First-principles data

monoclinic CuSnGeO5 in C2/c by SevenNet-l3i5 (machine-learned potential) → volume 12.5 Å³ per atom